{"formula": "Tb6YTe8", "sg": "Fm-3m", "xc": "r2SCAN+rVV10", "volume of the unit cell (60 atoms) [Å³]": 1838}
{"formula": "orthorhombic LuGeBi", "sg": "Cmcm, No. 63", "xc": "SevenNet-l3i5 (machine-learned potential)", "unit cell volume [Å³]": 301.1, "number of formula units Z": 4}